First-principles data

crystal	symmetry	method	R(450 nm) [%]	R(550 nm) [%]	R(633 nm) [%]	R(650 nm) [%]
Ra2SrN2 (radium strontium nitride)	P-3m1, trigonal	r²SCAN+rVV10	32	23	39	42
Ba2YS3 (barium yttrium sulfide)	P-3m1, trigonal	r²SCAN+rVV10	11	5	2	2
intermetallic CaIr4Bi12	Im-3, cubic	r²SCAN+rVV10	57	58	60	60
CaGaAs (calcium gallium arsenide)	Pnma, orthorhombic	r2SCAN	43	44	42	41
intermetallic NiAl14	P4_2/mnm, tetragonal	r2SCAN	86	87	88	88
Sc3CuSi3 (scandium copper silicide)	C2/m, monoclinic	r2SCAN	48	47	46	46
Mo3NiB3 (molybdenum nickel boride)	Cmcm, orthorhombic	r2SCAN	52	59	59	59
CaMoB3 (calcium molybdenum boride)	P2_1/m, monoclinic	r2SCAN	47	50	49	50
La2Pt4CuP3 (lanthanum platinum copper phosphide)	P-4m2, tetragonal	r2SCAN	42	45	45	45
intermetallic Mg2PdAu5	Pbam, orthorhombic	r2SCAN	54	57	69	71
intermetallic LaMgNi2	P6_3/mmc, hexagonal	r2SCAN	51	57	57	57
Cu2MnGe (copper manganese germanide)	P4/mmm, tetragonal	r2SCAN	52	60	59	59
intermetallic LaZrCu10	Pmmm, orthorhombic	r2SCAN	49	55	58	59
Mo2Ni5Pt2	C2/m	r2SCAN	67	69	68	67
Zr3Ag2Zn4	P-3m1	r2SCAN	52	52	54	54
intermetallic Y4RuAu	C2/c, monoclinic	r2SCAN	45	48	49	50
intermetallic Sc4Rh5Zn	P4/mmm, tetragonal	r2SCAN	34	45	55	57
Sr2RhAu	P21/m	r2SCAN	48	49	48	48
intermetallic NbFeCoIr	Pmmm, orthorhombic	r2SCAN	65	65	64	63
intermetallic Sr3Ga3Al2	Cmcm, orthorhombic	r2SCAN	60	55	54	54
Ni9AlSi2	P4/mmm	r2SCAN	64	67	68	69
SrCu2Si2 (strontium copper silicide)	I4/mmm, tetragonal	r2SCAN	37	37	41	42
Zr2Zn2C	R-3m	r2SCAN	56	60	64	64
ScZr9Al2	P4/mmm	r2SCAN	54	58	60	61